Computed values

r2SCAN gives orthorhombic Ti2NiPt5 in Pmm2, no. 25 a unit-cell volume (Z = 1) of 116.6 Å³. PBEsol predicts that orthorhombic CuSe2F in C222_1, no. 20 has a unit-cell volume (16 atoms) of 280.6 Å³. r2SCAN+U gives monoclinic FeInHf2O6 in P2_1/c, no. 14 a unit-cell volume (80 atoms) of 1021 Å³ and a volume per atom of 12.76 Å³. r2SCAN+U predicts that CuUCl5 in C2/c has a unit-cell volume of 846.2 Å³ and a number of formula units Z of 4. r2SCAN predicts that tetragonal LuCoGa5 in P4/mmm, no. 123 has a unit-cell volume (Z = 1) of 114.5 Å³. PBEsol gives CdZnSeTe in R3m a unit-cell volume (hexagonal axes) of 270.3 Å³ and a number of formula units Z of 3. GFN1-xTB (tight binding) gives trigonal ordered GaP0.75Sb0.25 in P3m1, no. 156 a unit-cell volume of 191.9 Å³ and a number of atoms in the cell of 8. PBEsol predicts that Mg5HgS2Te4 in P3m1 has a unit-cell volume (12 atoms) of 355.7 Å³ and a volume per atom of 29.64 Å³. GFN1-xTB (tight binding) predicts that trigonal Si3C in P31m, no. 157 has a unit-cell volume of 192.3 Å³ and a number of atoms in the cell of 12. LDA gives trigonal WVSe2Te2 in P3m1, no. 156 a unit-cell volume of 128.0 Å³ and a number of formula units Z of 1. PBE predicts that cubic YPb3 in Pm-3m, no. 221 has a unit-cell volume of 116.7 Å³ and a number of atoms in the cell of 4. r2SCAN+rVV10 gives rhombohedral PdSnF6 in R-3, no. 148 a unit-cell volume (hexagonal axes, 24 atoms) of 324.0 Å³ and a volume per atom of 13.50 Å³. PBEsol predicts that orthorhombic Na2CdSe2 in Ibam, no. 72 has a unit-cell volume (Z = 4) of 515.1 Å³. EAM (force field) predicts that orthorhombic Au3Pd in Fmmm, no. 69 has a unit-cell volume (16 atoms) of 262.4 Å³. rev-vdW-DF2 gives hexagonal SbNbAs2F2 in P-6m2, no. 187 a unit-cell volume (Z = 1) of 109.4 Å³ and a volume per atom of 18.23 Å³. r2SCAN predicts that trigonal SrSc2HfO6 in P-3m1, no. 164 has a unit-cell volume of 135.7 Å³ and a number of formula units Z of 1. r2SCAN gives cubic Bi2Co2O7 in Fd-3m, no. 227 a unit-cell volume (88 atoms) of 988.2 Å³ and a volume per atom of 11.23 Å³. PBE gives Hg2OI in C2/c a unit-cell volume (Z = 8) of 900.2 Å³. PBEsol predicts that tetragonal Ba2Au6SiGe in P4mm, no. 99 has a unit-cell volume of 226.8 Å³ and a number of formula units Z of 1. optB88-vdW gives monoclinic CsSrCl3 in Cm, no. 8 (remark: doubtful) a unit-cell volume (10 atoms) of 361.1 Å³. LDA predicts that cubic Cu3AgBr4 in P-43m, no. 215 has a unit-cell volume (8 atoms) of 182.7 Å³ and a volume per atom of 22.84 Å³. r2SCAN gives cubic RuFeRhGa in F-43m, no. 216 a unit-cell volume (Z = 4) of 212.8 Å³ and a volume per atom of 13.30 Å³. HSE06 gives tetragonal Ba4NiZn in P4/mmm, no. 123 a unit-cell volume of 248.9 Å³ and a number of formula units Z of 1. r2SCAN predicts that monoclinic PtAgAu3 in C2/c, no. 15 has a unit-cell volume of 339.0 Å³ and a number of atoms in the cell of 20.